Calculations on tetragonal Mn$_{3}$Ga$_{2}$Al$_{2}$ [I4/mmm] with r2SCAN yield a mass density of 5.95 g/cc, a formation energy ΔE$_{cp}$ relative to the most competing phases of 65 meV per atom, a crystal binding energy relative to isolated atoms of 3.42 eV per atom and a N(E$_{F}$) of 0.34 per eV per atom.